DFT results

We ran r²SCAN on Ag6CuF12 (space group No. 148) and found that its elastic stiffness C15 is -2.6 GPa.